Simulation summary

B4 Mo1 Sc1 (P6/mmm) by r²SCAN => net magnetic moment μ 0.00 Bohr magnetons per atom
Mo2 O4 Sr1 (P2/c) by r2SCAN+U => net magnetic moment μ 0.00 Bohr magnetons per atom
Co1 Fe1 Ge1 Li1 (F-43m) by GGA-PBE => net magnetic moment μ 0.98 Bohr magnetons per atom
FeAlN2F6 (Ima2) by r2SCAN+U => net magnetic moment μ 0.00 Bohr magnetons per atom
Cl2 Si1 (Pnma) by optB86b-vdW => net magnetic moment μ 0.00 Bohr magnetons per atom
Al2 S4 Zn1 (Fd-3m) by GGA-PBEsol => net magnetic moment μ 0.00 Bohr magnetons per atom
2H-SnS$_2$ (P-3m1) by HSE06+D3 => net magnetic moment μ 0.00 Bohr magnetons per atom
Yb3PtN (Pm-3m) by r2SCAN+rVV10 => net magnetic moment μ 0.19 Bohr magnetons per atom
Cu1 Pb1 Y1 (P6$_3$mc) by GGA-PBEsol => net magnetic moment μ 0.00 Bohr magnetons per atom
Be6NbO7(BO3) (P2) by r²SCAN => net magnetic moment μ 0.00 Bohr magnetons per atom
Gd1 In1 Zn1 (P6$_3$mc) by r²SCAN => net magnetic moment μ 0.00 Bohr magnetons per atom
NaSCN (R3m) by r²SCAN => net magnetic moment μ 0.00 Bohr magnetons per atom